SrYPt$_{2}$ (Pmn2$_{1}$, orthorhombic) | r2SCAN | V$_{zz}$(Sr): -4.27 ×10²¹ V/m² | electric field gradient asymmetry η at the strontium nucleus: 0.34 | unsigned quadrupole coupling constant (QCC) of Sr: 31.5 MHz | highest nuclear quadrupole resonance frequency of strontium: 5.20 MHz | V$_{zz}$(Y): 4.48 ×10²¹ V/m² | electric field gradient asymmetry η at the yttrium nucleus: 0.50